According to DFT (r2SCAN), TiO in Fm-3m has a spin polarization P of the electric current (P < 0 for minority spin) of 0.00 %, a smallest principal value of the plasma frequency tensor of 5.64 eV, a largest plasma energy ħω_p along any direction of 5.64 eV, a ρ × λ of 7.6 10⁻¹⁶ Ω m², a resistivity–mean free path product along the most favorable axis of 7.6 10⁻¹⁶ Ω m² and a (ρλ)_max (worst axis) of 7.6 10⁻¹⁶ Ω m².
According to DFT (r2SCAN), AlTa2C MAX phase in P63/mmc has a spin polarization P of the electric current (P < 0 for minority spin) of 0.00 %, a smallest principal value of the plasma frequency tensor of 2.49 eV, a largest plasma energy ħω_p along any direction of 5.96 eV, a ρ × λ of 14.0 10⁻¹⁶ Ω m², a resistivity–mean free path product along the most favorable axis of 10.3 10⁻¹⁶ Ω m² and a (ρλ)_max (worst axis) of 47.6 10⁻¹⁶ Ω m².
At the DFT (r2SCAN) level, Cu6Al5 in Cmmm shows a spin polarization P of the electric current (P < 0 for minority spin) of 0.00 %, a smallest principal value of the plasma frequency tensor of 5.89 eV, a largest plasma energy ħω_p along any direction of 6.88 eV, a ρ × λ of 13.5 10⁻¹⁶ Ω m², a resistivity–mean free path product along the most favorable axis of 10.9 10⁻¹⁶ Ω m² and a (ρλ)_max (worst axis) of 15.3 10⁻¹⁶ Ω m².
At the DFT (r2SCAN) level, Ba4SrBi3O12 in Im-3m shows a spin polarization P of the electric current (P < 0 for minority spin) of 0.00 %, a smallest principal value of the plasma frequency tensor of 1.83 eV, a largest plasma energy ħω_p along any direction of 1.83 eV, a ρ × λ of 59.6 10⁻¹⁶ Ω m², a resistivity–mean free path product along the most favorable axis of 59.6 10⁻¹⁶ Ω m² and a (ρλ)_max (worst axis) of 59.6 10⁻¹⁶ Ω m².